At the r2SCAN+rVV10 level, Co2MnNb4Se12 [C2/m] shows an energy above hull of 28 meV/atom, a cohesive energy of 4.65 eV/atom, a states at Fermi level of 0.22 per eV per atom, an unenhanced Sommerfeld coefficient of 9.7 mJ/(mol K²) and a density of 6.13 g/cm³.